According to r2SCAN meta-GGA, IrFe6Si (space group P4/mmm) has a number of 3d electrons per iron atom in filled states of 6.7, an iron 3d band centre (filled states only, Fermi level at zero) of -2.79 eV, a number of 5d electrons per iridium atom in filled states of 8.1, an iridium 5d band centre (filled states only, Fermi level at zero) of -3.60 eV, a number of 3p electrons per silicon atom in filled states of 3.3 and a silicon 3p band centre (filled states only, Fermi level at zero) of -4.68 eV.
According to r2SCAN meta-GGA, ZnNi3La2Si4 (space group P-4m2) has a number of 5d electrons per lanthanum atom in filled states of 2.5, a lanthanum 5d band centre (filled states only, Fermi level at zero) of -2.87 eV, a number of 4f electrons per lanthanum atom in filled states of 0.2, a lanthanum 4f band centre (filled states only, Fermi level at zero) of -1.93 eV, a number of 3d electrons per nickel atom in filled states of 8.9 and a nickel 3d band centre (filled states only, Fermi level at zero) of -2.13 eV.
According to r2SCAN+rVV10, C16H10HgN4S4 (space group C2) has a number of 5d electrons per mercury atom in filled states of 9.9, a centre of gravity of the occupied Hg 5d states with respect to the top of the valence band of -6.24 eV, a number of 2p electrons per carbon atom in filled states of 2.7, a centre of gravity of the occupied C 2p states with respect to the top of the valence band of -4.71 eV, a number of 2p electrons per nitrogen atom in filled states of 3.6 and a centre of gravity of the occupied N 2p states with respect to the top of the valence band of -3.75 eV.
At the r2SCAN meta-GGA level, Sn6PtBa2 (space group P-3m1) shows a number of 5p electrons per barium atom in filled states of 6.0, a barium 5p band centre (filled states only, Fermi level at zero) of -14.15 eV, a number of 5d electrons per platinum atom in filled states of 9.1, a platinum 5d band centre (filled states only, Fermi level at zero) of -3.57 eV, a number of 5s electrons per tin atom in filled states of 1.6 and a tin 5s band centre (filled states only, Fermi level at zero) of -7.05 eV.